compound; space group; system; method; remark; result
MnPaSeS₂; P2₁/m, #11; -; DFT-r2SCAN; -; "average Bader volume of Mn 12.0 Å³; average Bader volume of Pa 19.8 Å³; average Bader volume of Se 29.2 Å³; average Bader volume of S 24.6 Å³"
Ba₃Ge₂B₆O₁₆; P1̄, #2; hole-type charge carriers; HSE06 with spin–orbit coupling; The holes are so heavy that they may hop rather than move in bands, which the calculation assumes; "Seebeck coefficient α for a doping density of 1e+18/cm³ at 600 K 774 μV/K; Seebeck coefficient α for a doping density of 1e+19/cm³ at 600 K 576 μV/K; Seebeck coefficient α for a doping density of 1e+20/cm³ at 600 K 377 μV/K; Seebeck coefficient α for a doping density of 1e+21/cm³ at 600 K 177 μV/K"
Bi₂In₂Te₅; P3̄m1, #164; -; r²SCAN+rVV10; -; "interlayer slip barrier per unit area 2.98 meV Å⁻²; interlayer slip barrier (harder-to-shear interface if there are two) 2.98 meV Å⁻²"
ordered Mo₀.₇₅W₀.₂₅O₃; P1, #1; (001)-plane biaxial strain: +1.5%; DFT-PBEsol; doubtful; static dielectric constant κ 19.1
AuPS2; Pm; -; HSE06+D3; -; theoretical lowest direct bandgap 1.715 eV
MgIrP; P2₁/c, #14; (010) facet, d_slab = 7.7 Å; DFT (LDA); doubtful: it includes the strain energy of another functional's geometry; surface energy σ 1.77 J/m²
ordered Cd₀.₄Hg₀.₆S₀.₂Te₀.₈; Cm, #8; under uniaxial strain of -0.8% in the [010] direction; N12; -; "E(ε) − E(0) 0.317 meV per atom; uniaxial stress (tension positive) -0.336 GPa"
Ca₂ZnSn; P2₁/m, #11; -; DFT-r2SCAN; metallic, and in good metals electrons carry most of the heat; "B/G 1.35; longitudinal sound velocity 4.43 km/s; transverse acoustic velocity 2.71 km/s; average sound velocity 2.99 km/s; Debye temperature TD 294 K; minimum lattice contribution to the thermal conductivity 0.60 W/(m K)"
PbMgSe₂; Pmc2₁, #26; -; OFR2; -; theoretical bandgap energy 1.78 eV
TmOs₂Si₂; I4/mmm, #139; -; DFT-r2SCAN; -; "11 component of the elastic stiffness tensor in Voigt notation 302 GPa; 12 component of the elastic stiffness tensor in Voigt notation 116 GPa; 13 component of the elastic stiffness tensor in Voigt notation 141 GPa; 33 component of the elastic stiffness tensor in Voigt notation 277 GPa; 44 component of the elastic stiffness tensor in Voigt notation 85.3 GPa; 66 component of the elastic stiffness tensor in Voigt notation 118 GPa"
monoclinic HfO2; P21/c; Ca on Hf's site next to Ti on Hf's site; PBE0; the host may rearrange around Ca_Hf–Ti_Hf(0); (0/2−) charge transition level above the VBM 1.65 eV
IrTeBr; P3m1, #156; in the IrTeCl lattice; HSE06+D3(BJ); -; theoretical lowest direct bandgap 2.071 eV
SrRhPuO₆; P3̄1c, #163; -; DFT-r2SCAN; -; "energy above the convex hull 84 meV per atom; E_coh 5.31 eV/atom; volumetric mass density 6.69 g/cc; DFT+SOC formation energy -2.316 eV/atom"
ordered LaGa₁.₅Al₀.₅; Fmmm, #69; -; DFT-r2SCAN; -; "reflectance at 450 nm 48 %; reflectance at 550 nm 44 %; reflectance at 633 nm 45 %; reflectance at 650 nm 46 %"
KIrV₂O₈; C2/m, #12; -; DFT-r2SCAN; -; "per-atom electron population of the occupied O(2p) states 4.8; centre of gravity of the occupied O 2p states with respect to the Fermi energy -3.50 eV"
PbMgSn2Br8; P2/m; -; r²SCAN+rVV10; -; volume per atom 32.6 A^3/atom
F-43m GaAs(111)B on R-3m RbErS2(0001); -; -; r²SCAN+rVV10 with HSE06 band edges; 4f levels left out; "valence band lineup (GaAs measured from RbErS₂) 2.04 eV; conduction band lineup (GaAs measured from RbErS₂) 0.187 eV"
La(CO3)F; P-62m; -; GW (G0W0@r²SCAN); -; "theoretical direct band gap 8.77 eV; Z(VBM) 0.79; CBM quasiparticle weight Z 0.83; theoretical band gap in the presence of spin-orbit coupling 8.23 eV; theoretical minimum vertical band gap in the presence of SOC 8.69 eV"
BaMgCu; P4/nmm, #129; in the BaMgAu lattice; DFT-r2SCAN; -; density of states within about 0.2 eV of the Fermi energy 0.767 states/eV per atom
Pb4CdSTe4; R-3m; -; DFT-PBEsol; doubtful; effective mass of electrons 0.17 mₑ
Lu₂SSe₂; Immm, #71; under uniaxial strain of +2% in the [001] direction; DFT-r2SCAN; -; "orientationally averaged effective hole mass (harmonic average) 0.383 mₑ; E(ε) − E(0) 1.688 meV per atom; uniaxial stress (tension positive) 1.160 GPa"
Sr₂Zn₂Si₃; Cmcm, #63; -; DFT-r2SCAN; -; "lightness (L*) 76; CIELAB a* -2; CIELAB b* -4; metric chroma C*ab 4"
Be₂GeS₄; I4̄2m, #121; -; r²SCANh; -; "theoretical direct band gap 3.86 eV; volumetric mass density 2.96 g/cc; decomposition energy (negative if stable) 39 meV per atom"
BaF; Fddd, #70; -; DFT-r2SCAN; -; "E_coh 4.52 eV/atom; volumetric mass density 3.93 g/cc"
Fe₂Ti₂O₇; C2/m, #12; -; r²SCAN+U; -; volume per atom 12.3 A^3/atom
ScPdAl4; Cmcm; -; DFT-r2SCAN; -; "11 component of the elastic stiffness tensor in Voigt notation 162 GPa; 12 component of the elastic stiffness tensor in Voigt notation 65.5 GPa; 13 component of the elastic stiffness tensor in Voigt notation 78.7 GPa; 22 component of the elastic stiffness tensor in Voigt notation 212 GPa; 23 component of the elastic stiffness tensor in Voigt notation 76.7 GPa; 33 component of the elastic stiffness tensor in Voigt notation 129 GPa"
Ta₂WSe₂Te₄; P3m1, #156; -; r²SCAN+rVV10; -; density of states within about 0.4 eV of the Fermi energy 0.535 states/eV per atom
Zr₂NiAl₅; Pbam, #55; -; DFT-r2SCAN; -; "first-neighbor distance r(Ni–Al) 2.70 Å; first-neighbor distance r(Zr–Al) 2.79 Å"
R-3m NaScO2(10-14) on I4/mmm Ba2ZnN2(001); -; -; r²SCAN+rVV10 with HSE06 band edges; -; "valence band lineup (NaScO₂ measured from Ba₂ZnN₂) -2.89 eV; conduction band lineup (NaScO₂ measured from Ba₂ZnN₂) 1.72 eV"
CsTi2(PO3F)2(PO4)F2; P2/c; -; DFT-r2SCAN; has imaginary modes; "largest imaginary phonon frequency -21 cm-1; high-frequency edge of the phonon DOS 1288 cm-1; highest long-wavelength LO phonon frequency ωLO 1288 cm-1"
CrRuP₂; Cmc2₁, #36; -; DFT-r2SCAN; -; volumetric mass density 6.62 g/cc
columbite CoNb₂O₆; -; temp. 600 K; r²SCAN+U; -; "intragranular κ_lat along the a axis (grain size 100 nm) 2.4 W/(m K); b-axis κph within one 100 nm crystallite 2.3 W/(m K); lattice thermal conductivity along the c axis within a single 100 nm grain 3.4 W/(m K)"